DFT results

[r2SCAN+rVV10] Ag2U3S8 (No. 12): total spin magnetic moment with spin-orbit coupling = 1.85 μB per formula unit
[r²SCAN] Sc6Cu2Sn (No. 71): total spin magnetic moment with spin-orbit coupling = 0.29 μB per formula unit
[r²SCAN] Rh3Sn (No. 139): total spin magnetic moment with spin-orbit coupling = 0.84 μB per formula unit
[r²SCAN] U3Cu2Sb3 (No. 194): total spin magnetic moment with spin-orbit coupling = 8.48 μB per formula unit
[r²SCAN] BaPa4O10 (I4/mmm): total spin magnetic moment with spin-orbit coupling = 1.16 μB per formula unit
[r2SCAN+rVV10] AgI2Cl4 (Imm2): total spin magnetic moment with spin-orbit coupling = 0.17 μB per formula unit
[r²SCAN] Mn3IrSi (No. 198): total spin magnetic moment with spin-orbit coupling = 3.42 μB per formula unit
[r²SCAN] K3CaPu2O9 (No. 164): total spin magnetic moment with spin-orbit coupling = 0.90 μB per formula unit
[r2SCAN+rVV10] La4AuTe3 (No. 65): total spin magnetic moment with spin-orbit coupling = 0.47 μB per formula unit
[r2SCAN+rVV10] CsYbGeS3 (No. 63): total spin magnetic moment with spin-orbit coupling = 0.11 μB per formula unit
[r²SCAN] UFeAl (No. 38): total spin magnetic moment with spin-orbit coupling = 0.74 μB per formula unit
[r²SCAN] WCo10B3 (No. 225): total spin magnetic moment with spin-orbit coupling = 10.91 μB per formula unit
[r²SCAN] YHfNi10 (No. 47): total spin magnetic moment with spin-orbit coupling = 3.40 μB per formula unit
[r²SCAN] VPtGa (Cmmm): total spin magnetic moment with spin-orbit coupling = 0.11 μB per formula unit
[r²SCAN] AuBe5-type HfNi5: total spin magnetic moment with spin-orbit coupling = 1.58 μB per formula unit
[r²SCAN] V5Ir2Pt4 (No. 55): total spin magnetic moment with spin-orbit coupling = 0.00 μB per formula unit
[r2SCAN+rVV10] Ta2SeS3 (No. 187): total spin magnetic moment with spin-orbit coupling = 0.89 μB per formula unit
[r²SCAN] V6WAl (No. 38): total spin magnetic moment with spin-orbit coupling = 0.87 μB per formula unit
[r²SCAN] K2ThF7 (No. 15): total spin magnetic moment with spin-orbit coupling = 1.00 μB per formula unit
[r²SCAN] Ba4SnP (No. 123): total spin magnetic moment with spin-orbit coupling = 0.96 μB per formula unit
[r2SCAN+U] K3Pu2O7 (Cmc21): total spin magnetic moment with spin-orbit coupling = 0.93 μB per formula unit
[r²SCAN] Rb3BiPu2O9 (No. 156): total spin magnetic moment with spin-orbit coupling = 1.87 μB per formula unit
[r2SCAN+rVV10] La4CuTe3 (No. 13): total spin magnetic moment with spin-orbit coupling = 0.56 μB per formula unit